Simulation summary

| Compound | Symmetry | Theory | Remark | Volume [Å³/atom] |
|---|---|---|---|---|
| CaLaPd2As2 | P-3m1 | HSE12s+SOC | - | 21.8 |
| intermetallic Co<sub>3</sub>Ir<sub>2</sub>Pt<sub>2</sub> | C2/m, #12 | r2SCAN meta-GGA | - | 13.3 |
| Ru<sub>2</sub>RhNiMg<sub>4</sub>Sb<sub>4</sub> | I222, #23 | DFT (PBEsol) | - | 18.9 |
| palladium boride Pd<sub>13</sub>B<sub>2</sub> | P-1, #2 | r2SCAN meta-GGA | - | 14.1 |
| SiAs4Se8 | F-43m | r2SCAN+rVV10 | - | 25.0 |
| AcCI | C2/m, #12 | r2SCAN+rVV10 | - | 30.9 |
| Sr2Lu2O5 | Pbam | r2SCAN meta-GGA | - | 14.9 |
| intermetallic WCo<sub>2</sub>Ni | I4/mmm, #139 | EAM (force field) | doubtful: it relaxed to a cell whose proportions differ from the given one's by over 8% | 12.1 |